Calculated properties

Q: What does vdW-DF2 give for Cs2TlBiCl6 (space group Fm-3m)?
A: The volume of the unit cell is 1520 Å³ and the number of formula units Z is 4.

Task: estimate the SCAN result for metallic lithium (space group Im-3m).
Answer: cell volume V 41.97 Å³, number of atoms in the cell 2 and volume per atom 20.98 Å³

Task: estimate the TPSS result for BaSrIn2O6 (space group Fm-3m).
Answer: unit cell volume 598.8 Å³ and number of formula units Z 4

Task: estimate the DFT (PBEsol) result for MgCdGe2P3As (space group P1).
Answer: unit cell volume (8 atoms) 181.4 Å³

Task: estimate the DFT (r2SCAN) result for Y2InGa2Sb5 (space group I4mm).
Answer: cell volume V 552.4 Å³ and number of atoms in the cell 20

Q: What does DFT (r2SCAN) give for Y3CCl5 (space group P-62m)?
A: The volume of the unit cell is 211.9 Å³ and the number of formula units Z is 1.

Task: estimate the DFT (r2SCAN) result for ZrAuZnSn (space group Pmmm).
Answer: unit cell volume (Z = 1) 75.81 Å³

Q: What does BLYP give for Sn3Ge12Si (space group P3m1)?
A: The volume of the unit cell (16 atoms) is 448.8 Å³.

Task: estimate the r2SCAN+rVV10 result for NaRh(SO4)2 (space group C2/m).
Answer: cell volume (Z = 2) 282.2 Å³

Task: estimate the DFT (PBE) result for cubic argentous oxide (space group Pn-3m).
Answer: unit cell volume (6 atoms) 111.4 Å³ and volume per atom 18.57 Å³

Q: What does DFT (PBEsol) give for SrCuF4 (space group I4/mcm)?
A: The unit-cell volume (24 atoms) is 336.8 Å³.

Q: What does r2SCAN+rVV10 give for Sn3PtS6Se2 (space group C2/m)?
A: The cell volume is 543.7 Å³, the number of atoms in the cell is 24 and the volume per atom is 22.65 Å³.

Task: estimate the DFT (r2SCAN) result for BaLaN (space group P4/nmm).
Answer: unit-cell volume (Z = 2) 193.4 Å³

Q: What does PET-OMAD-S (machine-learned potential) give for ZrMoW4 (space group F-43m)?
A: The volume of the unit cell is 413.3 Å³ and the number of formula units Z is 4.

Task: estimate the hybrid DFT (HSE06) result for LaCu2Ni3 (space group P6/mmm).
Answer: unit-cell volume (Z = 1) 87.91 Å³ and volume per atom 14.65 Å³

Task: estimate the DFT (r2SCAN) result for LaNi2Zn3 (space group Pnma).
Answer: cell volume V (24 atoms) 400.1 Å³

Task: estimate the DFT (r2SCAN) result for TiAgF6 (space group P-1).
Answer: volume of the unit cell 110.8 Å³, number of formula units Z 1 and volume per atom 13.85 Å³

Q: What does HSE06+D3(BJ) give for LiS8 (space group C2/m)?
A: The unit-cell volume is 351.2 Å³ and the number of formula units Z is 2.

Q: What does DFT (r2SCAN) give for Ni5CuIn9 (space group P31m)?
A: The unit-cell volume is 266.8 Å³, the number of formula units Z is 1 and the volume per atom is 17.79 Å³.

Q: What does BLYP give for WTa (space group P21/m)?
A: The cell volume is 70.42 Å³ and the number of atoms in the cell is 4.

Q: What does hybrid DFT (HSE06) give for LuNi4Au (space group F-43m)?
A: The unit-cell volume (Z = 4) is 324.0 Å³.

Task: estimate the DFT (r2SCAN) result for Sr4NI5 (space group C2/m).
Answer: volume of the conventional unit cell (20 atoms) 748.4 Å³

Task: estimate the DFT (r2SCAN) result for TiIrPt2 (space group P4/mmm).
Answer: unit cell volume 58.92 Å³, number of formula units Z 1 and volume per atom 14.73 Å³

Task: estimate the DFT (r2SCAN) result for MnCoP2 (space group Pmc21).
Answer: cell volume V 93.44 Å³, number of formula units Z 2 and volume per atom 11.68 Å³